Calculated properties

MgO2Sc6Zn [Fm-3m, #225]; HSE06; unit cell volume 688.5 Å³; number of atoms in the cell 40
CrSiZn [C2, #5]; SevenNet-l3i5 (machine-learned potential); volume of the unit cell (18 atoms) 238.0 Å³
AgCu2Nb [P4/mmm, #123]; LDA; cell volume V (Z = 1) 55.58 Å³
Mo2BC [Cmcm]; PBEsol; unit cell volume 162.7 Å³; number of atoms in the cell 16
GeSi3Sn4 [Pmm2, #25]; rSCAN; cell volume V 220.6 Å³; number of formula units Z 1
SiSn3 [Imm2, #44]; r2SCAN; volume of the conventional unit cell 496.4 Å³; number of formula units Z 4
NiPd3Sb4 [P2/m, #10]; OFR2; unit cell volume (Z = 1) 155.4 Å³
nchwaningite (Mn2SiO3(OH)2·H2O); r²SCAN+U+rVV10; volume of the unit cell 484.1 Å³; number of formula units Z 4
C6Nb3Ru4 [R-3m, #166]; r2SCAN; cell volume (hexagonal axes) 447.8 Å³; number of atoms in the cell 39
BTiV [Cmcm, #63]; r2SCAN; unit cell volume 142.6 Å³; number of formula units Z 4; volume per atom 11.88 Å³
MnO6SnSr2 [I4/m, #87]; HSE06; unit cell volume 239.7 Å³; number of atoms in the cell 20
MoSi6W2 [C2/m, #12]; PBE; unit cell volume (18 atoms) 245.6 Å³
Ge2O5SnZn [P3m1, #156]; rev-vdW-DF2; unit cell volume 134.5 Å³; number of formula units Z 1
BeCl4Cu2 [I-42m, #121]; PBEsol+U; conventional cell volume (Z = 2) 274.3 Å³
ordered ZnS0.5Se0.5 [P3m1, #156]; AM05; volume of the unit cell 83.86 Å³; number of atoms in the cell 4
SbTiO3 [R3m]; HSE06; cell volume (hexagonal axes, Z = 3) 206.5 Å³
Sc2TiRh5Si2 [P4/mbm]; r2SCAN; cell volume (20 atoms) 302.8 Å³
ordered GaSe0.5S0.5 [P2/m, #10]; MACE-MPA-0+D3(BJ) (machine-learned potential); unit-cell volume (8 atoms) 188.2 Å³
antifluorite lithium sulfide; r²SCAN+D3(BJ); unit cell volume 181.1 Å³; number of atoms in the cell 12; volume per atom 15.09 Å³
bixbyite In2O3 [Ia-3]; PET-MAD-S 1.6 (machine-learned potential); unit cell volume (Z = 16) 1047 Å³
Hf2V3Fe [R-3m]; r2SCAN; unit cell volume (hexagonal axes) 277.1 Å³; number of atoms in the cell 18
Pt3Rh2Ta [Fddd, #70]; r2SCAN; unit cell volume (Z = 8) 720.5 Å³; volume per atom 15.01 Å³
O5TiW [I4mm, #107]; PBE; cell volume (14 atoms) 248.8 Å³; volume per atom 17.77 Å³
F6SnSr [Fm-3m, #225]; PBE0; unit cell volume (Z = 4) 673.6 Å³; volume per atom 21.05 Å³
AuH2Zn [P4/mmm, #123]; PET-OMAD-S (machine-learned potential) (remark: doubtful: it relaxed to a cell whose proportions differ from the given one's by over 8%); cell volume V 46.72 Å³; number of formula units Z 1
ordered GaSb0.6As0.4 [C2, #5]; SevenNet-0 (machine-learned potential); unit cell volume 546.5 Å³; number of atoms in the cell 20; volume per atom 27.32 Å³
RuTi4Zn [P4/mmm, #123]; r2SCAN; cell volume V 94.07 Å³; number of formula units Z 1
B3 magnesium selenide; vdW-DF; unit-cell volume 225.5 Å³; number of formula units Z 4
TiTa2WN4 [P3m1]; PBEsol; unit-cell volume (8 atoms) 81.64 Å³; volume per atom 10.20 Å³
Ge2Ni2Y [I4/mmm, #139]; r2SCAN; unit cell volume (Z = 2) 159.0 Å³
Ti4CN3 [C2/m]; LDA; unit cell volume 147.4 Å³; number of atoms in the cell 16
rhodochrosite (manganese carbonate) [R-3c, #167]; LDA; cell volume V (hexagonal axes) 284.4 Å³; number of formula units Z 6; volume per atom 9.480 Å³